First-principles data

molybdenum silicide (Mo₉Si) [P1̄, triclinic]
functional: r2SCAN
unit cell volume: 305.8 Å³
number of formula units Z: 2

GaIn₃P₃Sb [Pmm2, orthorhombic]
functional: MACE-MPA-0 (machine-learned potential)
unit cell volume: 217.3 Å³
number of atoms in the cell: 8

Al-Sn-Cu compound AlSn₃Cu₂ [Fmm2, orthorhombic]
functional: HSE06
conventional cell volume: 467.2 Å³
number of atoms in the cell: 24

PbS₂Te₂W [P3m1, trigonal]
functional: rev-vdW-DF2
cell volume V (Z = 1): 144.6 Å³